Formula & Symmetry & Theory & Result \\
\hline
Cu5Sn & R32 & DFT (LDA) & cell volume per atom 12.5 Å3/atom \\
NiScGaO4 & Imma & r²SCAN+U & conduction-band effective mass along a 0.42 m_e; effective mass of electrons along the crystallographic b axis 0.48 m_e; c-axis electron effective mass 0.55 m_e \\